When Ag2S3 (Fdd2) is calculated with HSE06 with spin–orbit coupling, the undoped carriers of each sign (900 K) is 2.5e+15 per cm³.